DFT (r2SCAN) run on B2ErIr3 (P6/mmm) finished: unit cell volume (6 atoms) = 79.44 Å³, volume per atom = 13.24 Å³
DFT (PBEsol) run on Ti3VAl2N2 (P-3m1) finished: unit cell volume = 200.2 Å³, number of formula units Z = 2
r²SCAN+rVV10 run on AgNbRb2Se4 (Fddd) finished: unit cell volume = 2022 Å³, number of formula units Z = 8
DFT (r2SCAN) run on CuMgZn4 (Pmma) finished: unit cell volume (12 atoms) = 175.6 Å³
DFT (PBEsol) run on O4Pb3Sr (Pm-3m) finished: unit cell volume (8 atoms) = 137.7 Å³, volume per atom = 17.22 Å³
DFT (PBEsol) run on Pb2SSe (P2/m) finished: unit cell volume = 324.3 Å³, number of formula units Z = 3
r²SCAN+U run on MnO5W (P-1) finished: unit cell volume = 146.6 Å³, number of atoms in the cell = 14, volume per atom = 10.47 Å³
MS1 run on F6SnZn (Fm-3m) finished: unit cell volume = 514.7 Å³, number of formula units Z = 4, volume per atom = 16.08 Å³
BLYP run on BPd2 (Pnnm) finished: unit cell volume = 82.01 Å³, number of atoms in the cell = 6
hybrid DFT (HSE06) run on NbAu2Zn3 (P4/mmm) finished: unit cell volume (Z = 1) = 95.72 Å³, volume per atom = 15.95 Å³
DFT (PBEsol) run on O3ScSm (Pnma) finished: unit cell volume (Z = 4) = 249.6 Å³
CHGNet 0.3.0 (machine-learned potential) run on F2N2PbSi (Cmmm) finished: unit cell volume = 148.6 Å³, number of atoms in the cell = 12, volume per atom = 12.39 Å³
rev-vdW-DF2 run on A15 Ta finished: unit cell volume (8 atoms) = 147.2 Å³
PET-OMat-S (machine-learned potential) run on CaF6LaNa (P3) finished: unit cell volume = 123.8 Å³, number of formula units Z = 1, volume per atom = 13.75 Å³
PET-OMAD-S (machine-learned potential) run on AlGaInN3 (Cm) finished: unit cell volume (Z = 2) = 147.4 Å³, volume per atom = 12.28 Å³
hybrid DFT (HSE06) run on C8MoNbSi2Ti4 (Pm) finished: unit cell volume (16 atoms) = 197.1 Å³
DFT (PBEsol) run on paramelaconite (Cu4O3) finished: unit cell volume = 329.3 Å³, number of atoms in the cell = 28, volume per atom = 11.76 Å³
PET-OMAD-S (machine-learned potential) run on GaAlAsSb (P3m1) finished: unit cell volume = 205.8 Å³, number of formula units Z = 2
hybrid DFT (HSE06) run on ordered Zn0.5Cd0.5Al2O4 (C2/m) finished: unit cell volume (28 atoms) = 279.9 Å³, volume per atom = 9.996 Å³
WC run on LaLu2O6Sc (P3m1) finished: unit cell volume (Z = 1) = 130.2 Å³
DFT (PBEsol) run on BeMg3STe3 (R3m) finished: unit cell volume (hexagonal axes, 24 atoms) = 657.4 Å³
PBE+D3 run on SnS2 (Fd-3m) finished: unit cell volume (48 atoms) = 1126 Å³
DFT (PBEsol) run on Al2In4PSb5 (P3m1) finished: unit cell volume = 373.3 Å³, number of atoms in the cell = 12
DFT (PBEsol) run on GeSn (Pmma) finished: unit cell volume = 114.4 Å³, number of formula units Z = 2